formula; space group; method; result
Lu2RuNi3; R-3m; DFT-PBEsol; unit cell volume (hexagonal axes, 18 atoms) 265.4 Å³
TaMo5; P2/m, #10; PET-MAD-S 1.6 (machine-learned potential); unit cell volume (6 atoms) 96.42 Å³
Mo3Ag; Pm-3m, #221; EAM (force field); "unit cell volume (Z = 1) 70.12 Å³; volume per atom 17.53 Å³"
Nb3W2Mo; Amm2; SCAN+rVV10; unit cell volume (12 atoms) 197.3 Å³
MgCdSTe; R3m, #160; r²SCAN+D3(BJ)-ATM; "unit cell volume (hexagonal axes) 686.1 Å³; number of atoms in the cell 24; volume per atom 28.59 Å³"
MgHgZn2TeSe3; Cm, #8; DFT (r2SCAN); "unit cell volume 426.3 Å³; number of formula units Z 2"
AlAsSiSe; P3m1, #156; rVV10; "unit cell volume 98.52 Å³; number of formula units Z 1; volume per atom 24.63 Å³"
Heusler Rh2CuSn; Fm-3m, #225; DFT-PBEsol; "unit cell volume (Z = 4) 230.1 Å³; volume per atom 14.38 Å³"
CsNa2TaS4; I-42m, #121; DFT-PBEsol; unit cell volume (Z = 2) 460.0 Å³
NiAlNO; P4/nmm, #129; DFT-PBEsol; "unit cell volume 83.37 Å³; number of atoms in the cell 8"
RbMnSeCl6; P1, #1; r²SCAN+U+rVV10; "unit cell volume 257.6 Å³; number of atoms in the cell 9"
TiO(SeO4); Pnma, #62; DFT (r2SCAN); unit cell volume (28 atoms) 417.8 Å³
SnSe2O6; P21/c, #14; WC; unit cell volume (18 atoms) 272.3 Å³
LiHSe; Ama2; DFT (r2SCAN); "unit cell volume 220.0 Å³; number of formula units Z 4"
HfZrTiSiO8; I-4m2, #119; DFT-PBE; "unit cell volume 282.6 Å³; number of atoms in the cell 24"
rocksalt indium phosphide; -; hybrid DFT (HSE06); "unit cell volume 164.5 Å³; number of formula units Z 4"